We ran DFT (LDA) on GaAl3As3Bi (#160) and found that its cell volume V (hexagonal axes, Z = 3) is 582.7 Å³.
We ran mBEEF on Ca2IrPtN2 (#47) and found that its cell volume V is 101.3 Å³ and its number of atoms in the cell is 6.
We ran rVV10 on ferroelectric thiourea (CH4N2S) and found that its cell volume V (32 atoms) is 341.7 Å³.
When KIn4(PF6)4Br (#79) is calculated with r2SCAN+rVV10, the cell volume V (68 atoms) is 1057 Å³.
When Ag2GaAlO4 (#12) is calculated with PET-OMAD-S+D3(BJ) (machine-learned potential), the cell volume V is 169.0 Å³ and the number of formula units Z is 2.
We ran r2SCAN+rVV10 on Cs3Sb7 (#148) and found that its cell volume V (hexagonal axes) is 2637 Å³ and its number of formula units Z is 6.
When Sc2Hf5O13 (#1) is calculated with DFT-r2SCAN, the cell volume V is 225.2 Å³ and the number of formula units Z is 1.
When Ga2AlSb3 (#44) is calculated with MACE-MPA-0 (machine-learned potential), the cell volume V is 357.8 Å³ and the number of formula units Z is 2.
We ran DFT-PBEsol on CoAuNi2Si4 (#6) and found that its cell volume V (8 atoms) is 102.4 Å³ and its volume per atom is 12.80 Å³.
We ran r2SCAN+rVV10 on SrP2O4F4 (#15) and found that its cell volume V is 643.7 Å³ and its number of atoms in the cell is 44.
We ran PBE+D3 on In2GaAlSe6 (P-6m2) and found that its cell volume V is 250.9 Å³, its number of formula units Z is 1 and its volume per atom is 25.09 Å³.
When Zr3MoC2N2 (#8) is calculated with DFT-PBEsol, the cell volume V is 186.6 Å³, the number of formula units Z is 2 and the volume per atom is 11.66 Å³.
When USi2 (I41/amd) is calculated with PET-OMat-S (machine-learned potential), the cell volume V is 214.6 Å³, the number of formula units Z is 4 and the volume per atom is 17.88 Å³.
When GaS (#160) is calculated with PET-OMat-S+D3(BJ) (machine-learned potential), the cell volume V (hexagonal axes) is 256.7 Å³, the number of formula units Z is 6 and the volume per atom is 21.40 Å³.
We ran DFT-r2SCAN on Ni13Ir8Si2B6 (#225) and found that its cell volume V is 1257 Å³, its number of atoms in the cell is 116 and its volume per atom is 10.84 Å³.
When ZrVFe3Co (R3m) is calculated with PET-OMat-S (machine-learned potential), the cell volume V (hexagonal axes) is 239.4 Å³ and the number of atoms in the cell is 18.
When YCdGe (#194) is calculated with r2SCAN+D3(BJ)-ATM+SOC, the cell volume V is 131.1 Å³, the number of atoms in the cell is 6 and the volume per atom is 21.85 Å³.
When Fe4Co3PdB4 (#38) is calculated with PET-OMat-S (machine-learned potential), the cell volume V (24 atoms) is 223.6 Å³.
We ran DFT-PBEsol on Cu3PtCd8 (#221) and found that its cell volume V (Z = 1) is 238.8 Å³.
When Mn2FeO3 (Ibam) is calculated with DFT-HSE06, the cell volume V is 319.4 Å³, the number of atoms in the cell is 24 and the volume per atom is 13.31 Å³.
We ran DFT-r2SCAN on Mo5Si2 (P-1) and found that its cell volume V is 813.1 Å³ and its number of formula units Z is 8.
We ran DFT-r2SCAN on La2YMoO6 (#1) (remark: not the ground state) and found that its cell volume V is 311.4 Å³ and its number of formula units Z is 2.
When BaMgF4 (Cmcm) is calculated with MACE-MPA-0 (machine-learned potential), the cell volume V (Z = 4) is 366.7 Å³.
When Nb3N (P-6m2) is calculated with DFT-PBEsol, the cell volume V (Z = 1) is 58.34 Å³.
We ran SCAN on MgAu2SiSe4 (I-42m) and found that its cell volume V (16 atoms) is 388.0 Å³.
When AuInSe2 (#166) is calculated with DFT (LDA), the cell volume V (hexagonal axes) is 317.3 Å³, the number of atoms in the cell is 12 and the volume per atom is 26.44 Å³.
When Cs2RbAsF6 (#225) is calculated with DFT-HSE06, the cell volume V is 856.5 Å³ and the number of formula units Z is 4.
When Al2Sb2Te5 (#164) is calculated with vdW-DF-cx, the cell volume V (9 atoms) is 255.1 Å³ and the volume per atom is 28.34 Å³.
We ran DFT (LDA) on Sc3Bi2Se (#71) and found that its cell volume V (12 atoms) is 277.9 Å³.
We ran SevenNet-0 (machine-learned potential) on ScSn2BiO6 (#44) and found that its cell volume V (20 atoms) is 312.7 Å³.
When LaNa2BiS4 (#2) is calculated with MACE-MPA-0 (machine-learned potential), the cell volume V is 607.2 Å³, the number of formula units Z is 3 and the volume per atom is 25.30 Å³.
We ran DFT-r2SCAN on CaBe2N2 (#164) and found that its cell volume V (Z = 1) is 45.50 Å³.